PBE+U gives LiMnRhF6 (#102) a volume of the conventional unit cell (18 atoms) of 222.1 Å³. r2SCANh predicts that Ti2PoO6 (Pnma) has a cell volume V of 413.6 Å³, a number of atoms in the cell of 36 and a volume per atom of 11.49 Å³. hybrid DFT (HSE06) gives BeNiF6 (#148) a volume of the unit cell (hexagonal axes, 24 atoms) of 226.3 Å³. DFT (r2SCAN) predicts that CoNiB2 (#11) has a cell volume V (8 atoms) of 62.00 Å³. r2SCAN+SOC predicts that LuScN2 (#156) has a volume of the conventional unit cell of 147.7 Å³ and a number of formula units Z of 3. MACE-MPA-0 (machine-learned potential) gives AlSb (F-43m) a unit cell volume (8 atoms) of 239.3 Å³ and a volume per atom of 29.91 Å³. DFT (r2SCAN) gives Ba2BiHgO6 (#87) a unit cell volume of 316.8 Å³ and a number of atoms in the cell of 20. DFT (r2SCAN) gives RbAcPd2H6 (#15) a volume of the unit cell of 685.2 Å³ and a number of formula units Z of 4. hybrid DFT (HSE06) gives alpha-bismuth tantalate a unit cell volume of 333.1 Å³ and a number of atoms in the cell of 24. DFT (r2SCAN) gives Pd8Zn7 (#71) a cell volume of 420.0 Å³ and a number of atoms in the cell of 30. r2SCAN+rVV10 gives Al4B6O15 (#4) a unit cell volume (50 atoms) of 451.5 Å³ and a volume per atom of 9.030 Å³. vdW-DF2 predicts that ilmenite NiTiO3 (R-3) has a unit cell volume (hexagonal axes) of 324.6 Å³ and a number of atoms in the cell of 30.